Computed values

Ga₂AlN₃ (Cm, No. 8) / DFT-PBEsol / conventional cell volume: 265.5 Å³ / number of formula units Z: 4
CsCrTe₂ (P6₃/mmc, No. 194) / DFT-r2SCAN / conventional cell volume: 263.0 Å³ / number of atoms in the cell: 8
MgSnSeTe (P4/mmm, No. 123) / PET-OMat-S (machine-learned potential) / conventional cell volume (4 atoms): 109.7 Å³
Li₂BaAsP (I4mm, No. 107) / DFT-r2SCAN / conventional cell volume (10 atoms): 209.6 Å³ / volume per atom: 20.96 Å³
ScTi₄N₆ (Cmcm, No. 63) / DFT-r2SCAN / conventional cell volume (44 atoms): 443.5 Å³
PtNiCu₃ (R3m, No. 160) / EAM (force field) / conventional cell volume (hexagonal axes, Z = 3): 182.0 Å³
In₃GaP₃As (P1, No. 1) / DFT-r2SCAN / conventional cell volume: 199.8 Å³ / number of atoms in the cell: 8
NaAgF2 (R-3m) / PET-MAD-S 1.6+D3(BJ) (machine-learned potential) / conventional cell volume (hexagonal axes): 176.8 Å³ / number of atoms in the cell: 12
KAg₃ZrTe₄ (P4̄3m, No. 215) / r²SCAN+rVV10 / conventional cell volume: 314.4 Å³ / number of atoms in the cell: 9 / volume per atom: 34.93 Å³
HgCdP4 (Pc) / r²SCAN+rVV10 / conventional cell volume (12 atoms): 274.8 Å³
Fe₅Pt₄Ni (Pmmm, No. 47) / r²SCAN+rVV10 / conventional cell volume: 132.9 Å³ / number of formula units Z: 1
Ta3Ti3In2 (I4mm) / MACE-MPA-0 (machine-learned potential) / conventional cell volume: 295.3 Å³ / number of formula units Z: 2 / volume per atom: 18.46 Å³
CsSc₂P₂ (I4/mmm, No. 139) / MACE-MPA-0 (machine-learned potential) (remark: doubtful: it relaxed to a cell whose proportions differ from the given one's by over 8%) / conventional cell volume: 297.1 Å³ / number of formula units Z: 2
Cs₂Bi₂O₅ (Imma, No. 74) / DFT-r2SCAN / conventional cell volume (36 atoms): 684.4 Å³ / volume per atom: 19.01 Å³
KIn₂ClBr₂ (I4/mmm, No. 139) / DFT-PBEsol / conventional cell volume: 398.5 Å³ / number of formula units Z: 2
AgAl (P3m1, No. 156) / DFT-r2SCAN / conventional cell volume (Z = 2): 66.31 Å³